r2SCAN+rVV10 with HSE06 band edges predicts that an O vacancy in α-Bi2O2(SeO3) (crystallographic site 4a located at 0, 0, 0.25) (remark: further charges may be stable) has a zero phonon line (hole capture at charge 0) of 2.29 eV, a relaxation energy (hole capture at charge 0) of 0.97 eV, a mean phonon energy (hole capture at charge 0) of 36 meV, a classical barrier to nonradiative capture (hole capture at charge 0) of 0.45 eV, an emission peak if radiative (hole capture at charge 0) of 1.32 eV and an emission width at 300 K (hole capture at charge 0) of 0.57 eV.
r2SCAN with HSE06 band edges gives a Ta vacancy in TaO(PO4) (tantalum oxide phosphate) [Pnma, no. 62] (remark: further charges may be stable; By its imaginary polar vibration the perfect crystal would distort at 0 K, and these numbers are for the undistorted form) a zero phonon line (electron capture at charge -2) of 2.50 eV, a relaxation energy (electron capture at charge -2) of 0.86 eV, a mean phonon energy (electron capture at charge -2) of 104 meV, a classical barrier to nonradiative capture (electron capture at charge -2) of 0.78 eV, an emission peak if radiative (electron capture at charge -2) of 1.64 eV and an emission width at 300 K (electron capture at charge -2) of 0.72 eV.
r2SCAN with HSE06 band edges gives Si on the vanadium site in wolframite-type indium orthovanadate a zero phonon line (electron capture at charge 0) of 2.11 eV, a relaxation energy (electron capture at charge 0) of 0.71 eV, a mean phonon energy (electron capture at charge 0) of 57 meV, a lower bound on the Huang Rhys factor (electron capture at charge 0) of 12.4, a classical barrier to nonradiative capture (electron capture at charge 0) of 0.69 eV and an emission peak if radiative (electron capture at charge 0) of 1.40 eV.
r2SCAN with HSE06 band edges predicts that a S vacancy in SrLa2S2F4 [I4/mmm, no. 139] (remark: further charges may be stable) has a zero phonon line (hole capture at charge +1) of 2.11 eV, a relaxation energy (hole capture at charge +1) of 0.66 eV, a mean phonon energy (hole capture at charge +1) of 28 meV, a lower bound on the Huang Rhys factor (hole capture at charge +1) of 23.7, a classical barrier to nonradiative capture (hole capture at charge +1) of 0.80 eV and an emission peak if radiative (hole capture at charge +1) of 1.45 eV.
r2SCAN+rVV10 with HSE06 band edges gives an Al vacancy in Sr3AlSb3 [Cmce, no. 64] (remark: further charges may be stable) a zero phonon line (electron capture at charge -1) of 0.61 eV, a relaxation energy (electron capture at charge -1) of 0.12 eV, an emission peak if radiative (electron capture at charge -1) of 0.49 eV and an emission width at 300 K (electron capture at charge -1) of 0.19 eV.
r2SCAN with HSE06 band edges predicts that Ba on the Cs site in Cs3LiTi7O16 [P1, no. 1] (crystallographic site 1a located at 0.69, 0.32, 1.02) (remark: further charges may be stable) has a zero phonon line (hole capture at charge 0) of 3.85 eV, a relaxation energy (hole capture at charge 0) of 0.94 eV, a mean phonon energy (hole capture at charge 0) of 75 meV, a lower bound on the Huang Rhys factor (hole capture at charge 0) of 12.5, a classical barrier to nonradiative capture (hole capture at charge 0) of 2.25 eV and an emission peak if radiative (hole capture at charge 0) of 2.91 eV.
r2SCAN+rVV10 with HSE06 band edges gives antisite Sb on the N sublattice in hexagonal antiperovskite Ba3SbN a zero phonon line (electron capture at charge +1) of 0.80 eV, a relaxation energy (electron capture at charge +1) of 0.38 eV, a mean phonon energy (electron capture at charge +1) of 34 meV, a lower bound on the Huang Rhys factor (electron capture at charge +1) of 11.4 and an emission peak if radiative (electron capture at charge +1) of 0.42 eV.
r2SCAN with HSE06 band edges predicts that N on O's site in Li2HfO3 [C2/c] (site 4c at 0.25 0.25 0) (remark: further charges may be stable) has a zero phonon line (electron capture at charge 0) of 3.90 eV, a relaxation energy (electron capture at charge 0) of 1.33 eV, a mean phonon energy (electron capture at charge 0) of 59 meV, a lower bound on the Huang Rhys factor (electron capture at charge 0) of 22.6 and an emission peak if radiative (electron capture at charge 0) of 2.57 eV.
r2SCAN+rVV10 with HSE06 band edges gives As on the Se site in orthorhombic silicon(IV) selenide [Ibam, no. 72] a zero phonon line (hole capture at charge -1) of 1.53 eV, a relaxation energy (hole capture at charge -1) of 0.28 eV, a mean phonon energy (hole capture at charge -1) of 46 meV, a classical barrier to nonradiative capture (hole capture at charge -1) of 1.43 eV, an emission peak if radiative (hole capture at charge -1) of 1.26 eV and an emission width at 300 K (hole capture at charge -1) of 0.31 eV.
r2SCAN with HSE06 band edges gives Al vacancy in zinc-blende AlP [F-43m] (remark: further charges may be stable) a zero phonon line (electron capture at charge 0) of 1.24 eV, a relaxation energy (electron capture at charge 0) of 0.35 eV, a mean phonon energy (electron capture at charge 0) of 32 meV, a lower bound on the Huang Rhys factor (electron capture at charge 0) of 10.8, a classical barrier to nonradiative capture (electron capture at charge 0) of 0.57 eV and an emission peak if radiative (electron capture at charge 0) of 0.89 eV.
r2SCAN with HSE06 band edges gives an O vacancy in Pr2O2Te (praseodymium oxytelluride) [I4/mmm, no. 139] (remark: further charges may be stable) a zero phonon line (electron capture at charge +2) of 1.63 eV and a mean phonon energy (electron capture at charge +2) of 31 meV.
r2SCAN with HSE06 band edges predicts that Mg on Y's site in spinel Y2MgS4 [Fd-3m] has a zero phonon line (electron capture at charge 0) of 2.13 eV, a relaxation energy (electron capture at charge 0) of 0.78 eV, a mean phonon energy (electron capture at charge 0) of 26 meV, a lower bound on the Huang Rhys factor (electron capture at charge 0) of 30.5, a classical barrier to nonradiative capture (electron capture at charge 0) of 0.58 eV and an emission peak if radiative (electron capture at charge 0) of 1.35 eV.